revPBE+D3 predicts that Cu2CeSi2 in I4/mmm has a volume of the conventional unit cell (10 atoms) of 154.1 Å³ and a volume per atom of 15.41 Å³.
r2SCAN+rVV10 gives LiCa2IBr2ClF in P1 a conventional cell volume of 446.2 Å³, a number of atoms in the cell of 16 and a volume per atom of 27.89 Å³.
DFT-PBEsol predicts that InCs2Br4Cl in I4mm has a cell volume V (Z = 2) of 623.5 Å³.
GFN1-xTB (tight binding) predicts that SnSi3 in R3m has a unit cell volume (hexagonal axes) of 584.6 Å³ and a number of formula units Z of 6.
r2SCAN+D3(BJ) predicts that CsCl-type CsI in Pm-3m has a cell volume V of 95.31 Å³ and a number of formula units Z of 1.
DFT-PBEsol gives GeTe in F-43m a volume of the conventional unit cell (8 atoms) of 290.1 Å³.
r2SCAN+rVV10 gives RhBa5Sb2 in Pbam a unit cell volume of 614.4 Å³ and a number of formula units Z of 2.
revTPSS predicts that In2La2BaS7 in Pbam has a volume of the conventional unit cell of 587.5 Å³ and a number of atoms in the cell of 24.
PET-MAD-S 1.6 (machine-learned potential) predicts that Cd2Ge2AsP3 in C2 has a unit cell volume (16 atoms) of 370.2 Å³.
DFT-r2SCAN predicts that AlMn in Pmma has a unit cell volume of 167.5 Å³ and a number of formula units Z of 6.
DFT-r2SCAN predicts that Pb4WMo3Hf8 in I4/mmm has a unit-cell volume (32 atoms) of 650.1 Å³.
DFT-r2SCAN gives Ti6C5Sb in R3m a unit cell volume (hexagonal axes, 36 atoms) of 419.4 Å³ and a volume per atom of 11.65 Å³.
DFT-r2SCAN gives TiCaO3 in P4mm a unit cell volume of 58.70 Å³, a number of atoms in the cell of 5 and a volume per atom of 11.74 Å³.
DFT-HSE06 predicts that Na2ZnSnTe4 in I-4 has a cell volume V of 581.3 Å³ and a number of atoms in the cell of 16.
HISS gives InCd2KSe2S2 in Fmm2 a unit cell volume (Z = 4) of 924.5 Å³.
MACE-MPA-0 (machine-learned potential) predicts that SnZr2HfO8 in Amm2 has a unit cell volume of 280.1 Å³ and a number of atoms in the cell of 24.
PET-OMat-S (machine-learned potential) gives CdAl2Se4 in Fd-3m a volume of the unit cell (56 atoms) of 1319 Å³ and a volume per atom of 23.56 Å³.
DFT-PBE predicts that Ag6NiCo6Si2 in Fd-3m has a volume of the unit cell of 1705 Å³ and a number of formula units Z of 8.
PBEsol+U gives CoAgF4 in Cmmm (remark: not the ground state) a cell volume V of 164.5 Å³, a number of atoms in the cell of 12 and a volume per atom of 13.71 Å³.
DFT-HSE06 predicts that Rb6Mg2O5 in P42/mnm has a unit-cell volume of 603.7 Å³ and a number of atoms in the cell of 26.
DFT-r2SCAN predicts that AlGa3N4 in Pmn21 has a unit cell volume of 178.1 Å³, a number of formula units Z of 2 and a volume per atom of 11.13 Å³.
r2SCAN+rVV10 predicts that InOI in Pmmn has a unit cell volume of 144.8 Å³ and a number of formula units Z of 2.
DFT-r2SCAN gives Ga2Ni12MoTa in I4/mmm a unit cell volume of 365.9 Å³ and a number of formula units Z of 2.
DFT-PBEsol gives Zr2CTe in P63/mmc a unit cell volume (Z = 2) of 141.0 Å³ and a volume per atom of 17.62 Å³.
DFT-r2SCAN gives NbTiC2 in R-3m a volume of the unit cell (hexagonal axes, 12 atoms) of 128.7 Å³.
rSCAN gives IrAlO4 in Cmmm a cell volume (12 atoms) of 118.2 Å³.
GFN1-xTB (tight binding) predicts that WSSe in Pm has a unit cell volume of 214.3 Å³ and a number of formula units Z of 4.
SevenNet-0+D3(BJ) (machine-learned potential) predicts that Al2GaP3 in P3m1 has a volume of the conventional unit cell of 121.3 Å³, a number of formula units Z of 1 and a volume per atom of 20.21 Å³.
DFT-r2SCAN gives Na3SeF in Pm-3m a cell volume of 89.34 Å³ and a number of formula units Z of 1.
DFT-r2SCAN predicts that Al2Ga2In2PN5 in C2 has a cell volume V of 654.3 Å³ and a number of atoms in the cell of 48.
DFT-HSE06 predicts that Ti3SiO in Cmcm has a volume of the conventional unit cell (Z = 4) of 255.8 Å³ and a volume per atom of 12.79 Å³.
DFT-PBEsol predicts that Au7PtTi in Imm2 (remark: doubtful: it relaxed to a cell whose proportions differ from the given one's by over 8%) has a unit-cell volume (Z = 2) of 299.4 Å³.